Ag$_{6}$TeO$_{6}$ (R-3, No. 148) was studied in MACE-MPA-0 (machine-learned potential), where its volume of the unit cell (hexagonal axes) equals 598.1 Å³ and its number of atoms in the cell equals 39.
Sn$_{6}$Te$_{3}$SeS$_{4}$ (P1, No. 1) was studied in DFT (PBEsol), where its volume of the unit cell (14 atoms) equals 389.6 Å³.
Within SevenNet-0 (machine-learned potential), Ga$_{4}$NbSe$_{8}$ (C2/m, No. 12) is found to have a volume of the unit cell (26 atoms) of 659.9 Å³ and a volume per atom of 25.38 Å³.
Within r²SCAN-L, MnFe$_{2}$Al (F-43m, No. 216) (remark: not the ground state) is found to have a volume of the unit cell (Z = 4) of 198.5 Å³.
Within r²SCAN+rVV10, chalcopyrite ZnSnP$_{2}$ is found to have a volume of the unit cell (16 atoms) of 357.8 Å³.
CrSi2-type TaGe$_{2}$ was studied in r2SCAN meta-GGA, where its volume of the unit cell equals 144.3 Å³, its number of formula units Z equals 3 and its volume per atom equals 16.03 Å³.
Ti$_{2}$NbGe$_{2}$ (P4/mbm, No. 127) was studied in r2SCAN meta-GGA, where its volume of the unit cell (Z = 2) equals 161.5 Å³.
Ti$_{2}$Os$_{2}$Ir$_{2}$ZnSi (R-3m, No. 166) was studied in r2SCAN meta-GGA, where its volume of the unit cell (hexagonal axes) equals 331.0 Å³ and its number of formula units Z equals 3.
Within DFT (PBEsol), Pt3GeS4 (Pmm2) is found to have a volume of the unit cell (8 atoms) of 150.7 Å³ and a volume per atom of 18.83 Å³.
Within MACE-MPA-0 (machine-learned potential), NaBaLaWO$_{6}$ (F-43m, No. 216) is found to have a volume of the unit cell of 645.3 Å³, a number of atoms in the cell of 40 and a volume per atom of 16.13 Å³.
Within DFT (PBE), SrMgCd$_{2}$ (Cmcm, No. 63) is found to have a volume of the unit cell of 450.6 Å³ and a number of atoms in the cell of 16.
Within DFT (PBEsol), alpha-cristobalite GeO$_{2}$ (P4$_{1}$2$_{1}$2, No. 92) is found to have a volume of the unit cell (12 atoms) of 178.2 Å³.
Within HSE06 hybrid DFT, KCaI2Br (Cmcm) is found to have a volume of the unit cell (20 atoms) of 771.0 Å³.
PbSe (P6$_{3}$mc, No. 186) was studied in rev-vdW-DF2, where its volume of the unit cell equals 255.6 Å³, its number of formula units Z equals 4 and its volume per atom equals 31.96 Å³.
Ni$_{3}$MnO$_{4}$ (Pm-3m, No. 221) was studied in r²SCAN+U, where its volume of the unit cell (8 atoms) equals 76.88 Å³.
ordered Cu$_{2}$Se$_{0.375}$S$_{0.625}$ (P2, No. 3) was studied in r2SCAN meta-GGA, where its volume of the unit cell (24 atoms) equals 366.0 Å³.